Computed values

interfacial tin impurity on silicon lattice sites, PtSi(001) on Si(001), sheet concentration of 0.84×10¹⁴ atoms/cm² by r²SCAN (remark: an idealized interface; this method failed its lab check) -> energy for Si-site substitution in the PtSi interior with respect to the main interfacial site 1.04 eV
Si impurity on the Ga site at the Pt(311)/GaN(10-10) interface, sheet concentration of 2.02×10¹⁴ atoms/cm² by r²SCAN (remark: a lone dopant may differ; an idealized interface; this method failed its lab check on Si and Ge) -> energy for Ga-site substitution in the GaN interior with respect to the main interfacial site 1.84 eV, energy at the Ga site in the sixth atomic layer of GaN relative to the main interface site 1.24 eV, E(Ga site, GaN atomic layer 3) − E(main interface site) 0.43 eV, energy difference ΔE (Ga site in the 2nd GaN atomic plane minus main interfacial site) 0.00 eV, energy of the Ga-site substitutional defect in the first atomic layer on the GaN side, relative to the primary interface site 0.41 eV
substitutional P on Ge or Si sites at the Ge/Si(111) interface, sheet concentration of 1.95×10¹⁴ atoms/cm² by HSE -> relative energy E_rel on an interior Si lattice site (main interface site taken as zero) -0.02 eV, ΔE (substituting for Si in Si atomic layer 3, relative to the main interface site) 0.00 eV, energy at the substitutional site in the second Si atomic layer relative to the main interface site 0.04 eV, relative energy E_rel on an interior Ge lattice site (main interface site taken as zero) 0.31 eV
SiO2/Si(001):Hf_Si, interface site, graded model, sheet concentration of 1.69×10¹⁴ atoms/cm² by HSE (remark: a nearly equal site gives another shift; energies inside the oxide are probably several eV too high; an idealized interface; this method failed its lab check) -> relative energy E_rel on an interior Si lattice site (main interface site taken as zero) 3.74 eV, relative total energy with the impurity replacing an interfacial Si atom, main interface site as zero 0.00 eV, energy for Si-site substitution in the SiO2 interior with respect to the main interfacial site 0.27 eV
Zr replacing Ti at the interface between C49-TiSi2(021) and Si(110), sheet concentration of 1.19×10¹⁴ atoms/cm² by r²SCAN (remark: the contact is strongly strained; an idealized interface; this method failed its lab check) -> energy change on moving from the main interface site to an interstitial site in the bulk of silicon 4.53 eV, E(Ti site, 3rd atomic layer of C49-TiSi2) − E(main interface site) 0.00 eV, site energy of the impurity at a bulk Ti lattice site in C49-TiSi2 with respect to the main interface site 0.64 eV
N in place of As at the interface of In0.5Al0.5As on In0.5Ga0.5As(001), 1.44×10¹⁴ per cm² by HSE -> energy for As-site substitution in the In0.5Ga0.5As interior with respect to the main interfacial site 0.66 eV, energy difference ΔE (As site in the 2nd In0.5Al0.5As atomic plane minus main interfacial site) 0.00 eV, energy for As-site substitution in the In0.5Al0.5As interior with respect to the main interfacial site 0.01 eV
interfacial Sn occupying the Si site in the C54-TiSi2(010)/Si(001) contact, sheet concentration of 1.35×10¹⁴ atoms/cm² by HSE (remark: the contact is strongly strained; an idealized interface; the same calculation in r2SCAN failed its lab check) -> relative energy E_rel on an interior Si lattice site (main interface site taken as zero) 0.49 eV, ΔE (substituting for Si in Si atomic layer 3, relative to the main interface site) 0.27 eV, energy at the substitutional site in the second Si atomic layer relative to the main interface site 0.00 eV, site energy w.r.t. the main interface site (substitutional, 1st Si atomic layer) 0.08 eV, energy difference between X_Si in bulk TiSi2 (C54) and the impurity at the main interface site (bulk minus interface) 0.89 eV
Al in place of Ge or Si at the interface of Si0.75Ge0.25 on Si(110), 1.19×10¹⁴ per cm² by r²SCAN (remark: the alloy is an ordered stand-in) -> relative energy E_rel on an interior Si lattice site (main interface site taken as zero) 0.15 eV, substitutional impurity energy in the fifth atomic plane of silicon, referenced to the principal interfacial site 0.15 eV, ΔE (substituting for Si in Si atomic layer 3, relative to the main interface site) 0.13 eV, site energy w.r.t. the main interface site (substitutional, 1st Si atomic layer) 0.03 eV, energy of the Si-site substitutional defect in the first atomic layer on the Si0.75Ge0.25 side, relative to the primary interface site 0.02 eV, energy difference ΔE (Ge site in the 2nd Si0.75Ge0.25 atomic plane minus main interfacial site) 0.02 eV